Simulation summary

| Crystal | Symmetry | Functional | Result |
|---|---|---|---|
| GaAsSeS3 | P1, no. 1 | r2SCAN+rVV10 | first-neighbor distance r(As–S) 2.18 angstrom; first-neighbor distance r(Ga–S) 2.29 angstrom; first-neighbor distance r(As–Se) 2.33 angstrom |
| CdP2 | P21/c | DFT (r2SCAN) | nearest-neighbour P–P distance 2.19 angstrom; first-neighbor distance r(Cd–P) 2.54 angstrom |
| Li2CoGeS4 | Pc, no. 7 | DFT (r2SCAN) | first-neighbor distance r(Ge–S) 2.22 angstrom; first-neighbor distance r(Co–S) 2.28 angstrom; first-neighbor distance r(Li–S) 2.40 angstrom |
| Ba8AgAu4 | C2/m, no. 12 | DFT (r2SCAN) | nearest-neighbour Au–Au distance 3.10 angstrom; first-neighbor distance r(Ba–Au) 3.22 angstrom; first-neighbor distance r(Ba–Ag) 3.63 angstrom |
| ordered GdAgSe0.5S1.5 | Cm, no. 8 | DFT (r2SCAN) | first-neighbor distance r(Ag–S) 2.62 angstrom; first-neighbor distance r(Ag–Se) 2.68 angstrom; first-neighbor distance r(Gd–S) 2.77 angstrom |
| LaCuP2 | Fmm2, no. 42 | DFT (r2SCAN) | nearest-neighbour P–P distance 2.23 angstrom; first-neighbor distance r(Cu–P) 2.39 angstrom; first-neighbor distance r(La–P) 3.02 angstrom |
| Ta5Te2 | I4/mmm, no. 139 | r2SCAN+rVV10 | nearest-neighbour Ta–Ta distance 2.86 angstrom; first-neighbor distance r(Ta–Te) 2.88 angstrom |
| Mg2Ni2Al | C2/c | DFT (r2SCAN) | first-neighbor distance r(Ni–Al) 2.33 angstrom; first-neighbor distance r(Mg–Ni) 2.71 angstrom |
| Mn2AlCr3S8 | R-3m, no. 166 | DFT (r2SCAN) | first-neighbor distance r(Mn–S) 2.38 angstrom; first-neighbor distance r(Al–S) 2.41 angstrom; first-neighbor distance r(Cr–S) 2.42 angstrom |
| PdAg6Au | P4/mmm, no. 123 | DFT (r2SCAN) | nearest-neighbour Ag–Ag distance 2.86 angstrom; first-neighbor distance r(Pd–Ag) 2.86 angstrom; first-neighbor distance r(Ag–Au) 2.88 angstrom |
| BaZnOSe | P3m1, no. 156 | DFT (r2SCAN) | first-neighbor distance r(Zn–O) 1.89 angstrom; first-neighbor distance r(Ba–O) 2.54 angstrom; first-neighbor distance r(Zn–Se) 2.55 angstrom |
| V4W4Mo5 | C2/m, no. 12 | DFT (r2SCAN) | nearest-neighbour V–V distance 2.62 angstrom; first-neighbor distance r(V–Mo) 2.63 angstrom; first-neighbor distance r(W–Mo) 2.65 angstrom |